{"compound": "SrCaAl2Si2O8F2", "space_group": "C2", "method": "PBEsol", "direction-averaged optical dielectric constant": 2.975, "polarization-averaged long-wavelength refractive index": 1.725}
{"compound": "SrGa4O7", "space_group": "C2/c", "method": "r²SCAN+D4", "direction-averaged optical dielectric constant": 3.111, "polarization-averaged long-wavelength refractive index": 1.764}
{"compound": "ordered NaAlS1.5Te0.5", "space_group": "C2", "method": "PBEsol", "direction-averaged optical dielectric constant": 4.660, "polarization-averaged long-wavelength refractive index": 2.159}
{"compound": "ordered Ga0.25Al0.75As", "space_group": "Pmm2", "method": "r²SCAN", "direction-averaged optical dielectric constant": 8.916, "polarization-averaged long-wavelength refractive index": 2.986, "experiment": "Ga0.25Al0.75As (alloy, F-43m): refractive index 3.027 (film, at 1550 nm, m-line grating coupling)"}
{"compound": "CdIn2SiO6", "space_group": "R3", "system": "+2.25% biaxial strain in the (0001) plane", "method": "EV93", "direction-averaged optical dielectric constant": 4.454, "polarization-averaged long-wavelength refractive index": 2.110, "birefringence n_∥ − n_⊥ relative to the optic axis": -0.082}
{"compound": "K2GeH6", "space_group": "P-3m1", "method": "PBEsol", "remark": "doubtful", "direction-averaged optical dielectric constant": 3.901, "polarization-averaged long-wavelength refractive index": 1.975}
{"compound": "ordered Mg0.5Zn0.25Cd0.25S", "space_group": "I-4", "method": "PBEsol", "direction-averaged optical dielectric constant": 5.010, "polarization-averaged long-wavelength refractive index": 2.238, "birefringence n_∥ − n_⊥ relative to the optic axis": 0.013}
{"compound": "ordered TiPtGe0.5Si0.5", "space_group": "R3m", "method": "PBEsol", "remark": "doubtful", "direction-averaged optical dielectric constant": 18.55, "polarization-averaged long-wavelength refractive index": 4.307}
{"compound": "KAlS2", "space_group": "Ama2", "method": "SG4", "direction-averaged optical dielectric constant": 3.191, "polarization-averaged long-wavelength refractive index": 1.786}
{"compound": "Pb6SiO8", "space_group": "F-43m", "method": "SOGGA11", "direction-averaged optical dielectric constant": 5.071, "polarization-averaged long-wavelength refractive index": 2.252, "birefringence n_∥ − n_⊥ relative to the optic axis": 0.000}
{"compound": "CsNa2SbSe4", "space_group": "I-42m", "method": "SOGGA11", "direction-averaged optical dielectric constant": 3.836, "polarization-averaged long-wavelength refractive index": 1.959}
{"compound": "CuAlGaS3Br", "space_group": "Cm", "system": "+3% shear strain between [001] and [010]", "method": "PBEsol", "remark": "doubtful", "direction-averaged optical dielectric constant": 6.221, "polarization-averaged long-wavelength refractive index": 2.494}
{"compound": "ordered Cs0.25Rb0.25Li0.5I", "space_group": "Imm2", "system": "+1% biaxial strain in the (100) plane", "method": "PBEsol", "direction-averaged optical dielectric constant": 3.186, "polarization-averaged long-wavelength refractive index": 1.785}
{"compound": "Na2LiTlI4", "space_group": "Cmmm", "method": "LDA", "direction-averaged optical dielectric constant": 4.683, "polarization-averaged long-wavelength refractive index": 2.164}
{"compound": "ZnCdSn3O8", "space_group": "Cm", "method": "HLE16", "direction-averaged optical dielectric constant": 3.431, "polarization-averaged long-wavelength refractive index": 1.852}
{"compound": "LaInSe3", "space_group": "P21/m", "method": "PBEsol", "remark": "doubtful", "direction-averaged optical dielectric constant": 9.185, "polarization-averaged long-wavelength refractive index": 3.031}
{"compound": "Cu2CdTiS4", "space_group": "I-42m", "system": "-1.5% uniaxial strain along [100]", "method": "r²SCAN", "remark": "doubtful", "direction-averaged optical dielectric constant": 9.611, "polarization-averaged long-wavelength refractive index": 3.100}
{"compound": "AgAlGeO4", "space_group": "I-4", "method": "r²SCAN+D3(BJ)", "direction-averaged optical dielectric constant": 3.051, "polarization-averaged long-wavelength refractive index": 1.747, "birefringence n_∥ − n_⊥ relative to the optic axis": -0.001}
{"compound": "LuMgNO", "space_group": "P4/mmm", "method": "r²SCAN", "remark": "doubtful: two programs disagree under PBEsol", "direction-averaged optical dielectric constant": 5.866, "polarization-averaged long-wavelength refractive index": 2.422}
{"compound": "ordered Zn0.2Cd0.8S0.6Te0.4", "space_group": "P1", "method": "r²SCAN", "remark": "doubtful", "direction-averaged optical dielectric constant": 6.517, "polarization-averaged long-wavelength refractive index": 2.553}
{"compound": "ordered YAgSe1.5S0.5", "space_group": "Cm", "system": "at 6 GPa", "method": "r²SCAN+D3(BJ)", "direction-averaged optical dielectric constant": 7.696, "polarization-averaged long-wavelength refractive index": 2.774}
{"compound": "In2Ge2O7", "space_group": "Fd-3m", "method": "r²SCAN+D3(BJ)-ATM", "direction-averaged optical dielectric constant": 4.274, "polarization-averaged long-wavelength refractive index": 2.067, "birefringence n_∥ − n_⊥ relative to the optic axis": 0.000}
{"compound": "ordered Ba0.25Ca0.75HN", "space_group": "I4mm", "method": "r²SCAN", "direction-averaged optical dielectric constant": 4.389, "polarization-averaged long-wavelength refractive index": 2.095, "birefringence n_∥ − n_⊥ relative to the optic axis": -0.088}
{"compound": "BaSr2La3N3O3", "space_group": "Cm", "method": "PBEsol", "remark": "doubtful: it relaxed to a cell whose proportions differ from the given one's by over 8%", "direction-averaged optical dielectric constant": 6.345, "polarization-averaged long-wavelength refractive index": 2.519}